r2SCAN+rVV10 and r2SCAN run on ZnGaAlTe4 (space group I-4) finished: frequency ω of the strongest infrared-active mode = 317 cm⁻¹, infrared intensity IIR of the strongest IR-active phonon = 430 km/mol, ΣI_IR = 1421 km/mol, maximum polar-mode LO frequency ωLO = 327 cm⁻¹
DFT-r2SCAN run on ordered Ta1.5Nb0.5GeC (space group P3m1) finished: maximum ρλ over the transport axes = 16.0 ×10⁻¹⁶ Ω m²
r2SCAN+rVV10 run on GeTeSe (space group Pmm2) finished: CIE L* = 63, a* value = 0.00, CIELAB b* = 0.00, chroma C* = 0.00
DFT-r2SCAN run on CuAuGa2O4 (space group P-6m2) (remark: signs depend on the cell's orientation) finished: NLO coefficient d22 = 1.26 pm/V
DFT-r2SCAN run on BaCaNi (space group P21/m), uniaxial [100] strain of -1% finished: d_max from Ni to its first coordination shell = 2.438 Å, avg. transverse strain εT = 0.328 %
vdW-DF3-opt2 run on K3NaSn3Se8 (space group P4/nbm) finished: length of lattice vector a = 8.074 Å, length of lattice vector c = 13.742 Å
r2SCAN+rVV10 run on amorphous Hf0.58Ti0.21Si0.11Y0.1O1.95 (remark: a learned potential made the glass) finished: average Born effective charge of Hf = 4.99 e, average Born effective charge of O = -2.39 e, average Born effective charge of Si = 3.64 e, average Born effective charge of Ti = 4.61 e, average Born effective charge of Y = 4.00 e
r2SCAN+rVV10 with HSE06 band edges run on Pd(001) in contact with LiF(110) finished: Schottky barrier to the conduction band = 6.49 eV
r2SCAN+U run on NiIn3O6 (space group P-1) finished: net spin moment = 0.00 μ_B/atom
PBEsol+DMFT at 600 K with a fixed double counting run on Ti2NbPd (space group Fm-3m), double counting: fixed, bands: pbesol, kelvin: 600 finished: minimum of the magnetic-ion character at the VBM and at the CBM (DMFT, 0 if gapless or if the gap is set by a wide band) = 0.00 %
DFT-HSE06 run on In7N3Sb4 (space group R3) finished: lowest zone-centre optic mode frequency (negative when imaginary) = 48.13 cm⁻¹
DFT-r2SCAN run on Y7Ru6Sn23 (space group P-3m1) finished: Vzz at the Ru nucleus = 2.83 ×10²¹ V/m², EFG asymmetry parameter η at the Ru site = 0.32, magnitude of e²qQ/h at the Ru site = 31.5 MHz, Ru NQR frequency ν_NQR (highest line) = 9.26 MHz